Computed values

Ca2 Cu1 F8 (space group #12), (110) surface, F termination above Cu and, on the other side, F termination above F and Ca by r²SCAN (remark: The electron affinity lies outside the usual range, so it may be wrong) -> average surface energy 0.59 J m-2, energy of occupied surface states above the valence band maximum 0.23 eV, mean direction-averaged surface stress (tensile positive) 0.6 N/m
Ni3AuSi6 (space group R-3m), (10-11) surface, ending in Si over Si, Ni and Au and, on the other side, ending in Si over Ni and Si by r²SCAN -> average surface energy 1.61 J m-2, mean direction-averaged surface stress (tensile positive) 1.4 N/m
Gd5In3O (space group I4/mcm), (101) surface, ending in Gd over InO and, on the other side, ending in In over 3 Gd by r²SCAN -> average surface energy 1.10 J m-2, mean direction-averaged surface stress (tensile positive) 0.4 N/m
Se4 Sn3 (space group #12), (100) surface, Sn termination above 2 Se and, on the other side, 2 Se termination above Sn by r2SCAN+rVV10 -> average surface energy 0.25 J m-2, mean direction-averaged surface stress (tensile positive) 0.8 N/m
chromium(III) nitride (space group #187), (10-11) surface, N termination above Cr and, on the other side, Cr termination above N by r²SCAN -> average surface energy 1.74 J m-2, mean direction-averaged surface stress (tensile positive) 4.1 N/m